First-principles data

Crystal & Space group & System & Method & Remark & Result \\
\hline
barium gallium nitride BaGaN & P4/nmm & - & DFT-PBEsol & - & minimum optical phonon frequency ω_min at the Γ point (imaginary modes negative) 23.82 cm⁻¹ \\
Hg(NH2)Cl & Pmma & temp. 300 K & r²SCAN+rVV10 & - & cubic anharmonic force as a percentage of the harmonic force at classical thermal displacements 19; 100 × τ_4ph⁻¹/τ_total⁻¹ for heat-carrying modes 26 \\
Zr4NbCN4 & R-3m & neutral point defect Nb_Zr (next to 3 C and 3 N), supercell size: 30 atoms & r²SCAN+SOC & - & density of states N(E) averaged over approximately EF ± 0.4 eV 0.322 states/eV per atom \\
titanium arsenide Ti2As & P31m & point defect Mo_Ti (11-fold site), sublattice concentration 1/18 & DFT-r2SCAN & - & density of states N(E) averaged over approximately EF ± 0.4 eV 0.791 states/eV per atom \\
ScHgZnAl & F-43m & - & PET-OMAD-S (machine-learned potential) & - & G_Hill 14.87 GPa; VRH Young's modulus 42.06 GPa; elastic stiffness c11 86.43 GPa; elastic stiffness c12 79.71 GPa; elastic stiffness c44 35.08 GPa; Voigt-Reuss-Hill Poisson ratio ν_VRH 0.414 \\
Ag3Mn(IO3)6 & P-1 & - & DFT-r2SCAN & - & magnetic moment on the manganese atom 3.30 μ_B \\
bismuth molybdenum oxide Bi10Mo3O24 & C2 & n-type carriers & r²SCAN with spin–orbit coupling & - & thermopower at 300 K for a doping level of 1e+18 cm⁻³ -645 uV/K; thermopower at 300 K for a doping level of 1e+19 cm⁻³ -447 uV/K; thermopower at 300 K for a doping level of 1e+20 cm⁻³ -253 uV/K; thermopower at 300 K for a doping level of 1e+21 cm⁻³ -83 uV/K \\
Ag(100)/Ba2ZnN2(001) interface & - & - & r²SCAN+rVV10 with HSE06 band edges & this method failed a lab check: a barrier's change between two metals on one substrate & Schottky barrier to the conduction band 0.947 eV; Schottky barrier to the valence band 0.236 eV \\
Z phase (NbCrN) & - & - & DFT-HSE06 & without LO-TO splitting & maximum zone-center phonon frequency (no LO-TO splitting) 595 cm⁻¹ \\
C18H26N2O14S2 & P-1 & - & r²SCAN+rVV10 & - & splitting of the top two valence bands 0.14 eV \\
YbGeTeO6 & P312 & - & DFT-r2SCAN & - & enthalpy of formation -1.96 eV/atom \\
indium sulfide InS & I4/mmm & (110) face, top layer InS, then InS & DFT-r2SCAN & - & isotropic part of the surface stress tensor (positive for tension) 0.5 N/m \\
barium copper indium nitride Ba14Cu2In4N7 & P2/m & - & r²SCAN+rVV10 & - & net spin moment 0.00 μB/atom \\
Li2S2O7 & Pnma & - & evGW0 from r²SCAN & - & evGW0 direct band gap 10.48 eV \\
strontium hafnium oxide Sr6HfO8 & Fm-3m & - & DFT-r2SCAN & without LO-TO splitting & maximum zone-center phonon frequency (no LO-TO splitting) 581 cm⁻¹ \\
orthorhombic perovskite NdRhO3 & - & - & DFT-r2SCAN & - & square root of the per-axis mean-square displacement (MSD) of Nd at 0 K 0.032 Å; square root of the per-axis mean-square displacement (MSD) of Rh at 0 K 0.030 Å; square root of the per-axis mean-square displacement (MSD) of O at 0 K 0.054 Å \\
Cs2Ge2Se5 & P21/c & - & HISS & - & calculated smallest direct gap 3.346 eV \\
InSbSSe2 & P3m1 & - & DFT (LDA) & - & minimum optical phonon frequency ω_min at the Γ point (imaginary modes negative) 43.92 cm⁻¹ \\
thallium manganese neptunium sulfide Tl2MnNp2S6 & C2/m & - & r²SCAN+rVV10 & - & density of states effective mass for electrons 13 m_e; 300 K effective density of conduction-band states NC 1.2e+21 per cm³; CB1–CB2 separation within the CBM spin channel 0.00 eV; hole effective mass 4.7 m_e; m*_DOS,h 6.2 m_e; effective density of states in the valence band at 300 K 3.9e+20 per cm³ \\
Cr-Pd-Au compound CrPd6Au5 & Immm & - & DFT-r2SCAN & - & zz component of the Cr electric-field-gradient tensor in its principal axis system -0.30 ×10²¹ V/m²; EFG asymmetry parameter η at the Cr site 0.67; maximum chromium nuclear quadrupole resonance (NQR) frequency 0.574 MHz \\
LiNbFeGe & F-43m & - & r²SCAN shifted to the HSE06 gap & - & direct absorption coefficient at 589 nm 1.5 per μm; ideal solar cell efficiency for a 0.5 μm thick absorber with direct absorption only 11.0 % \\
NbO(AsO4) & P4/n & at 300 K & DFT-r2SCAN & - & frequency ω at which the normalized cumulative κL reaches 50% 72 cm⁻¹; frequency ω at which the normalized cumulative κL reaches 90% 226 cm⁻¹ \\
Bi2CrO6 & P42/mnm & - & DFT-r2SCAN & - & largest local spin moment inside an integration sphere 2.23 μ_B; stabilization energy of the best altermagnetic state over the best competing magnetic state -1.7 meV per magnetic atom \\
strontium magnesium ruthenium germanide SrMgRu2Ge2 & P4mm & - & DFT-r2SCAN & - & average volume per atom 20.4 Å³/atom \\
C10H28Cl4P4Si & P-1 & - & r²SCAN+rVV10 & - & average Bader volume per Si atom 5.0 Å^3; average Bader volume per C atom 12.3 Å^3; average Bader volume per P atom 14.5 Å^3; average Bader volume per H atom 6.7 Å^3; average Bader volume per Cl atom 30.6 Å^3 \\
barium platinum indium oxide Ba2PtInO6 & Fm-3m & - & DFT-r2SCAN & - & zz component of the Ba electric-field-gradient tensor in its principal axis system 0.00 ×10²¹ V/m²; zz component of the Pt electric-field-gradient tensor in its principal axis system 0.00 ×10²¹ V/m²; zz component of the In electric-field-gradient tensor in its principal axis system 0.00 ×10²¹ V/m²; zz component of the O electric-field-gradient tensor in its principal axis system 14.3 ×10²¹ V/m²; EFG asymmetry parameter η at the O site 0.00; unsigned quadrupole coupling constant (QCC) of O 8.84 MHz \\
rock-salt ErBi & - & n-type carriers & r²SCAN with spin–orbit coupling & The undoped crystal's own electrons and holes change the coefficient by 10 μV/K or more up to 10²¹ per cm³ at 300 K, up to 10²¹ at 600 K and up to 10²¹ at 900 K, and the second set's often at heavier doping and lower temperature too. Those values hang on the overlap, and on giving electrons and holes the same relaxation time. r2SCAN can close a real gap. In the DFT code and without spin-orbit coupling, HSE06 gives these bands no gap & thermopower at 900 K for a doping level of 1e+18 cm⁻³ -18 uV/K; thermopower at 900 K for a doping level of 1e+19 cm⁻³ -18 uV/K; thermopower at 900 K for a doping level of 1e+20 cm⁻³ -19 uV/K; thermopower at 900 K for a doping level of 1e+21 cm⁻³ -24 uV/K \\
lanthanum molybdenum oxide La7Mo7O30 & R-3 & - & PBEsol+U & - & high-frequency relative permittivity 5.89; ionic dielectric constant 23.0; refractive index n 2.43; Δn 0.192; reflectance in the transparent region below the gap 0.174; electronic dipole polarizability 83.9 Å³ per formula unit \\
CaMnOSe & Cmc21 & - & r²SCAN and HSE06 & - & highest longitudinal-optic (LO) polar mode frequency 570 cm⁻¹ \\
Ba4RhSbO8 & Cmmm & - & r²SCAN with spin–orbit coupling & The undoped crystal's own electrons and holes change the coefficient by 10 μV/K or more up to 10¹⁹ per cm³ at 600 K and up to 10²⁰ at 900 K, and the second set's often at heavier doping and lower temperature too. Those values, of which some even have their sign reversed, hang on the gap, and on giving electrons and holes the same relaxation time. r2SCAN usually makes a gap too narrow. HSE06 gives these bands a gap of 1.84 eV & 300 K thermoelectric power (TEP) without doping -563 uV/K; 600 K thermoelectric power (TEP) without doping -372 uV/K; 900 K thermoelectric power (TEP) without doping -295 uV/K \\
calcium bismuth sulfide CaBi2S4 & Pnma & - & r²SCAN+rVV10 & - & mean Ca on-site force constant 61 N/m; mean Bi on-site force constant 104 N/m; mean S on-site force constant 82 N/m \\
Ag-Au-Sn compound AgAu2Sn & Cmc21 & - & AM05 & doubtful: it includes the strain energy of another functional's geometry & Au3Sn–Ag3Sn mixing energy (Cmcm endmembers as reference) -22.34 meV atom⁻¹ \\